DFT results

1. C2/c Ba2ZnO3(001) on Pm-3m SrTiO3(100): r2SCAN+rVV10 with HSE06 band edges valence band offset (Ba2ZnO3 relative to SrTiO3) -0.44 eV, conduction band offset (Ba2ZnO3 relative to SrTiO3) 0.70 eV
2. rock-salt MgO(100)/hexagonal CdSe(10-10) interface: r2SCAN+rVV10 with HSE06 band edges valence band offset (MgO relative to CdSe) -1.28 eV, conduction band offset (MgO relative to CdSe) 3.95 eV
3. tetragonal KInTe2(100)/trigonal BaMg2P2(0001) interface: r2SCAN+rVV10 with HSE06 band edges valence band offset (KInTe2 relative to BaMg2P2) -1.28 eV, conduction band offset (KInTe2 relative to BaMg2P2) -1.42 eV
4. tetragonal CaMoO4(101)/fergusonite GdNbO4(110) interface, fit 2: r2SCAN+rVV10 with HSE06 band edges (remark: 4f levels left out) valence band offset (CaMoO4 relative to GdNbO4) -0.266 eV, conduction band offset (CaMoO4 relative to GdNbO4) -0.633 eV
5. kesterite Cu2ZnSnS4(100)/trigonal SrSb2O6(10-12) interface: r2SCAN+rVV10 with HSE06 band edges valence band offset (Cu2ZnSnS4 relative to SrSb2O6) 2.82 eV, conduction band offset (Cu2ZnSnS4 relative to SrSb2O6) -0.71 eV
6. trigonal Er2O2Se(0001)/orthorhombic PdF4(110) interface: r2SCAN+rVV10 with HSE06 band edges (remark: 4f levels left out) valence band offset (Er2O2Se relative to PdF4) 1.69 eV, conduction band offset (Er2O2Se relative to PdF4) 1.71 eV
7. hexagonal GaS(0001)/cubic BeS(111)B interface: r2SCAN+rVV10 with HSE06 band edges valence band offset (GaS relative to BeS) -0.128 eV, conduction band offset (GaS relative to BeS) -1.93 eV
8. 4H SiC(10-10) on Fd-3m ZnGa2O4(111): r2SCAN+rVV10 with HSE06 band edges valence band offset (SiC relative to ZnGa2O4) 2.69 eV, conduction band offset (SiC relative to ZnGa2O4) 1.41 eV
9. cubic CuCl(110)/tetragonal ZnSiAs2(110) interface: r2SCAN+rVV10 (remark: this method missed its lab check) valence band offset (CuCl relative to ZnSiAs2) 0.19 eV, conduction band offset (CuCl relative to ZnSiAs2) -0.25 eV
10. cubic SrO(100)/orthorhombic Y3TaO7(010) interface: r2SCAN+rVV10 with HSE06 band edges valence band offset (SrO relative to Y3TaO7) 0.405 eV, conduction band offset (SrO relative to Y3TaO7) 0.114 eV
11. hexagonal MoSe2(0001)/cubic K2O(111) interface: r2SCAN+rVV10 with HSE06 band edges valence band offset (MoSe2 relative to K2O) -0.380 eV, conduction band offset (MoSe2 relative to K2O) -2.19 eV
12. palmierite-type Sr3V2O8(01-12)/rhombohedral LaAlO3(10-14) interface: r2SCAN+rVV10 with HSE06 band edges valence band offset (Sr3V2O8 relative to LaAlO3) -0.71 eV, conduction band offset (Sr3V2O8 relative to LaAlO3) -0.72 eV
13. tetragonal Cu2ZnSiTe4(110)/cubic BaSnO3(110) interface, fit 2: r2SCAN+rVV10 with HSE06 band edges valence band offset (Cu2ZnSiTe4 relative to BaSnO3) 2.19 eV, conduction band offset (Cu2ZnSiTe4 relative to BaSnO3) 0.479 eV
14. vacancy-ordered double perovskite Cs2ZrCl6(110)/monoclinic ZrS3(001) interface: r2SCAN+rVV10 with HSE06 band edges valence band offset (Cs2ZrCl6 relative to ZrS3) -1.51 eV, conduction band offset (Cs2ZrCl6 relative to ZrS3) 1.44 eV
15. P-3m1 Ge2Sb2Te5(0001) on P63mc InN(0001)A: r2SCAN+rVV10 with HSE06 band edges valence band offset (Ge2Sb2Te5 relative to InN) 1.53 eV, conduction band offset (Ge2Sb2Te5 relative to InN) 1.18 eV
16. tetragonal ZnSnAs2(110)/cubic Ge(110) interface: r2SCAN+rVV10 (remark: not checked against measurements) valence band offset (ZnSnAs2 relative to Ge) -0.43 eV, conduction band offset (ZnSnAs2 relative to Ge) -0.52 eV